lithium cobalt gallium fluoride LiCoGaF6 in P42nm
functional: r2SCAN+U
energy above hull: 0.0 meV/atom
density: 4.27 g/cm³